Compound & Space group & Case & Method & Remark & Result & experiment \\
\hline
SrMgPd & P4/nmm & - & GGA-PBEsol & - & crystal density 4.88 g/cm³; DOS at the Fermi level 0.39 per eV per atom & - \\
ordered Cs0.5Rb0.5GeCl3 & Pm & - & GGA-PBEsol & - & effective mass of electrons 1.16 m0 & - \\
BeMgI4 & I-4 & - & DFT-LDA & - & maximum e_33 over all orientations 0.11 C/m²; maximum d_33 over all orientations 6.6 pC/N; maximum longitudinal piezoelectric voltage coefficient 127.8 mV m/N; largest shear piezoelectric strain coefficient in any orientation 22.0 pC/N; hydrostatic charge constant (d_h) 0.0 pC/N; maximum piezoelectric coupling k² of a plate's thickness-extension mode 0.8 % & - \\
BCN & P3m1 & - & r²SCAN & - & crystal density 3.49 g/cm³; energy relative to the most stable decomposition products 216 meV atom⁻¹; cohesion energy 6.90 eV per atom & BCN (hexagonal): density 2.221 g/cm³ (powder, X-ray density, sample 3 of 3, X-ray diffraction) \\
LiAgF4 & P21/c & - & r²SCAN+rVV10 & - & crystal density 4.39 g/cm³; energy relative to the most stable decomposition products 11 meV atom⁻¹; cohesion energy 3.29 eV per atom & - \\
AlSrSiH & P3m1 & -2.25% (0001) biaxial strain, out-of-plane dimension fixed & GW (G₀W₀@PBE) & - & computed min. direct gap 1.796 eV & - \\
fluorite-type NbH2 & Fm-3m & -1.2% uniaxial strain along [001] & GGA-PBEsol & - & lowest zone-center optical phonon frequency (negative if imaginary) 1118 cm⁻¹; phonon-limited in-plane resistivity ρ_ab at 300 K 11.00 uOhm cm; phonon-induced electrical resistivity in the c direction at 300 K 12.08 uOhm cm; e-ph coupling constant 0.398; mean free path l_e of conduction electrons at 300 K 7.563 nm & - \\
AlMoSi & Fdd2 & - & r²SCAN & - & cell volume per atom 14.2 Å³ per atom & - \\
Cs2SrPbF6 & Pc & - & HSE & - & computed smallest direct band-gap energy E_g,dir 5.21 eV & - \\
TiSi & Fm-3m & - & optB88-vdW & - & electronic density of states near the Fermi level (within about 0.2 eV) 0.284 states/eV per atom; ⟨v_F⟩ 3.450 10⁵ m/s & - \\
YCoGa3Ge & I4mm & - & r²SCAN & - & magnetic moment 0.00 μ_B/atom & - \\
Th2Se4SCl & Pmm2 & - & r²SCAN+rVV10 & - & crystal density 6.45 g/cm³; energy relative to the most stable decomposition products 131 meV atom⁻¹; cohesion energy 5.19 eV per atom; DOS at the Fermi level 0.08 per eV per atom & - \\
Al9Os3Hf2 & Cmcm & - & a learned potential, quasi-harmonic to first order, on a structure that the potential relaxed and DFT didn't & - & orientationally averaged coefficient of linear thermal expansion α at 300 K from a machine-learned interatomic potential 8.0 10⁻⁶/K; mean linear thermal expansion coefficient from 300 to 1000 K predicted by a machine-learning potential 8.7 10⁻⁶/K; Grüneisen parameter γ at 300 K (MLIP) 1.58; MLIP-predicted isochoric thermal pressure coefficient at 300 K 3.67 MPa/K; linear thermal expansion coefficient along the a axis at 300 K from a machine-learning potential 8.4 10⁻⁶/K; linear thermal expansion coefficient along the b axis at 300 K from a machine-learned potential 11.3 10⁻⁶/K & - \\
In2IrMg & P42/mnm & - & r²SCAN & - & ΔH_f -0.38 eV per atom & - \\
CuPd2Mn & Fm-3m & - & r²SCAN & - & cell volume per atom 14.0 Å³ per atom & - \\
SnS2 & I-4 & - & r²SCAN & - & cell volume per atom 41.7 Å³ per atom & - \\
V2CO(11-20) surface & R-3m & slab thickness = 7.3 Å & DFT-LDA & - & mean NN distance 1.950 angstrom; vertical distance between the film's topmost and bottommost nuclei 6.088 angstrom; separation of the closest pair of atoms 1.902 angstrom & - \\
ReNaO2F4 & P-421m & - & r²SCAN+rVV10 & - & crystal density 4.78 g/cm³; energy relative to the most stable decomposition products -63 meV atom⁻¹; cohesion energy 4.73 eV per atom & - \\
Ga3MgBa2 & P6/mmm & - & r²SCAN & - & magnetic moment 0.12 μ_B/atom & - \\
GaP with 40% AlP, doped with 10^18.3 cm⁻³ Be, grown at 1000 °C with anion share 0.5 and 10^−1 bar of hydrogen, annealed at 550 °C & - & - & VASP (PBEsol with hybrid band edges) & - & log₁₀ of the valence-band hole concentration in cm⁻³ 18.09; common logarithm of the compensating charge per cubic centimetre 16.45; thermodynamic supersaturation -0.448 eV & - \\
YFe2GeSi & I4mm & - & r²SCAN & - & ΔH_f -0.53 eV per atom & - \\
Ti2Cd & I4/mmm & +1.6% biaxial strain in the (001) plane, other dimensions held & r²SCAN & - & computed E_g 0.00 eV & - \\
SrPbC2O6 & Cm & - & r²SCAN & - & ΔH_f -1.96 eV per atom & - \\
SnGa3Ca3Ge2H3 & R3 & - & DFT-LDA & doubtful: the gap is so narrow that the bands may be inverted & orientationally averaged effective hole mass (harmonic average) 0.171 m0 & - \\
Ru2BaSb2 & I4/mmm & - & r²SCAN+rVV10 & - & magnetic moment 0.00 μ_B/atom & - \\
HfH2 & Fm-3m & constrained to the TiH2 lattice & r²SCAN & - & electronic density of states near the Fermi level (within about 0.2 eV) 0.342 states/eV per atom; ⟨v_F⟩ 3.254 10⁵ m/s & - \\
ZnTe & - & (001) biaxial strain, ε = +1% & GW (G₀W₀@PBEsol) & - & computed min. direct gap 2.129 eV & unstrained ZnTe (cubic, F-43m): band gap 2.26 eV (300 K) \\
GaB2N2P & I-4m2 & - & r²SCAN+rVV10 & doubtful & effective mass of electrons 0.48 m0 & - \\
Bi2AgO2I3 & P4/nmm & - & r²SCAN+rVV10 & - & magnetic moment 0.00 μ_B/atom & - \\
HfCl4 & P2/c & - & SevenNet-l3i5+D3(BJ) (machine-learned potential) & - & ΔH_f -1.96 eV per atom & formation enthalpy -237 kcal/mol (298 K) \\
TiTaS4 & - & atomically thin sheet & GGA-PBEsol & - & mean NN distance 2.438 angstrom; vertical height h between the lowest and highest atoms 3.072 angstrom; lattice constant a 3.290 angstrom; lattice constant b 5.709 angstrom; average distance from the Ti site to its 6 nearest neighbors 2.437 angstrom & - \\
Ni4Co6Fe6H5 & R3m & - & r²SCAN & - & crystal density 8.22 g/cm³; energy relative to the most stable decomposition products 149 meV atom⁻¹; cohesion energy 4.11 eV per atom; DOS at the Fermi level 0.53 per eV per atom & - \\